Task: estimate the r²SCAN+rVV10 result for the (02-21) surface of Sn2As in P-3m1.
Answer: γ$_{surf}$ 0.57 J m⁻²

Task: estimate the r²SCAN + spin-orbit coupling result for holes in γ-Ca$_2$GeO$_4$ (remark: The holes are so heavy that they may hop rather than move in bands, which the calculation assumes).
Answer: Seebeck coefficient S at T = 300 K and doping concentration 1e+18 cm⁻³ 720 μV/K, Seebeck coefficient S at T = 300 K and doping concentration 1e+19 cm⁻³ 522 μV/K, Seebeck coefficient S at T = 300 K and doping concentration 1e+20 cm⁻³ 324 μV/K and Seebeck coefficient S at T = 300 K and doping concentration 1e+21 cm⁻³ 132 μV/K

Q: What does rev-vdW-DF2 give for trigonal Mo1 Nb1 S6 Sn1 in P3m1, no. 156?
A: The atomic volume is 19.7 Å³/atom.

Q: What does r²SCAN give for orthorhombic Al4 Ni1 Tm1 in Cmcm, no. 63?
A: The Fermi-level DOS projected onto Tm 5d orbitals (per eV per Tm atom) is 0.49, the Fermi-level DOS projected onto Ni 3d orbitals (per eV per Ni atom) is 0.25 and the Fermi-level DOS projected onto Al 3p orbitals (per eV per Al atom) is 0.20.

Task: estimate the r²SCAN result for hexagonal Al7 Au12 La2 in P-6, no. 174.
Answer: shortest Au–Al distance 2.55 Å and shortest La–Au distance 3.25 Å

Task: estimate the r²SCAN shifted to the HSE06 gap result for monoclinic Li1 O2 Pr1 in P2$_1$/c, no. 14.
Answer: long-wavelength limit of the optical refractive index n$_∞$ 1.97, electronic part of the relative permittivity (ε$_{el}$) 3.88, real refractive index (589 nm) 2.01, long-wavelength birefringence 0.025, 589 nm birefringence 0.027 and Abbe number 39

Task: estimate the r²SCAN result for cubic Al1 Co28 in I-43m, no. 217.
Answer: atomic volume 10.9 Å³/atom

Task: estimate the r²SCAN+rVV10 result for InTeBr in P21/c.
Answer: principal EFG component V$_{zz}$ at the In site -5.48 ×10²¹ V/m², EFG asymmetry parameter η at the In site 0.44, magnitude of e²qQ/h at the In site 102 MHz, highest ν$_{NQR}$(In) 16.8 MHz, principal EFG component V$_{zz}$ at the Te site -17.1 ×10²¹ V/m² and EFG asymmetry parameter η at the Te site 0.54